crystal, space group, case, theory, remark, defect formation energy [eV]
Al2CrZr3C2, P3m1, "V_Zr (q = 0) (site 2 of 3), 32-atom cell, from the pure elements", hybrid DFT (HSE06), doubtful: it includes the strain energy of another functional's geometry, 5.44
Ga6PdCe, P4/mmm, "Ce_Ga (q = 0) (next to 5 Ga), 32-atom cell, from the pure elements", DFT (r2SCAN), doubtful: it includes the strain energy of another functional's geometry, 1.36
Al7In6, R-3m, "V_Al (q = 0) (12-fold site), 26-atom cell, Al-rich", DFT (PBEsol), doubtful, 0.29
Ga3NiPt4Sr2, P-4m2, "V_Ga (q = 0) (5-fold site), 30-atom cell, from the pure elements", hybrid DFT (HSE06), doubtful: it includes the strain energy of another functional's geometry, 1.60
cubic strontium titanate, -, "V_Sr (q = 0), Sr-rich", DFT (r2SCAN), -, 9.32
Co2Sc3Ge3, Cmcm, "V_Co (q = 0), Co-rich", DFT (r2SCAN), -, 0.98
BaNbP2O8, C2/m, "V_Ba (q = 0), Ba-rich", DFT (r2SCAN), -, 5.41
Ga3BN2As2, Cm, "As_i (q = 0), 32-atom cell, from the pure elements", PET-OMat-S (machine-learned potential), -, 2.86
wurtzite-stannite MnCu2GeSe4, -, "F_i (q = 0), 32-atom cell, from the pure elements", r2SCAN+rVV10, -, -2.39
Pd14CrTe, P4/mmm, "V_Pd (q = 0) (site 2 of 5), 32-atom cell, from the pure elements", r2SCAN+rVV10, -, 1.37
tungsten sulfoselenide, P-6m2, "W_S (q = 0), 24-atom cell, from the pure elements", r2SCAN+rVV10, -, 6.58
Ge3TeSe2, P3m1, "neutral Se vacancy, Se-rich", r2SCAN+rVV10, -, 2.40
HfSnSi2O8, Cmmm, "neutral O vacancy (next to 2 Si), 24-atom cell, from the pure elements", hybrid DFT (HSE06), -, 6.43
TaSr2N3, C2/c, "V_N (q = 0), N-rich", r2SCAN+rVV10, -, 3.85
Tl9Pd13, P-3m1, "V_Tl (q = 0) (site 2 of 3), 44-atom cell, Tl-rich", DFT (PBEsol), doubtful, 1.94
PbNa2GeSe4, Cm, "V_Na (q = 0), 32-atom cell, from the pure elements", DFT (PBEsol), -, 2.49
ordered Sn0.125Ge0.8125Si0.0625, Cm, "V_Ge (q = 0) (site 11 of 13), 32-atom cell, from the pure elements", PET-OMat-S (machine-learned potential), -, 1.61
Sm2O2Te, I4/mmm, "V_O (q = 0), O-rich", DFT (r2SCAN), -, 6.65
Ag5SrSe4, Immm, "V_Se (q = 0) (4-fold site), 30-atom cell, from the pure elements", DFT (LDA), doubtful: it includes the strain energy of another functional's geometry, 1.84
Hf2NaN3, Fddd, "V_N (q = 0), N-rich", DFT (r2SCAN), -, 3.16
Sr5Ag2In, Fmmm, "neutral Sr vacancy (4-fold site), 32-atom cell, from the pure elements", MS-PBEl, doubtful: it includes the strain energy of another functional's geometry, 0.68
Cu4Ti3, I4/mmm, "V_Ti (q = 0), site 2a at 0 0 0, Ti-rich", DFT (r2SCAN), -, 2.50
GdCOB, Cm, "V_O (q = 0), site 2a at 0.56 0 0.28, O-rich", DFT (r2SCAN), -, 6.53
Al2ZnSe3Te, P1, "V_Te (q = 0), 35-atom cell, from the pure elements", DFT (r2SCAN), -, 2.93